First-principles data

We ran a fit to the RPA's screening (on r2SCAN's bands) on Sr3Nb6O11 (space group P-3m1) and found that its inverse screening length μ is 1.39 Å⁻¹.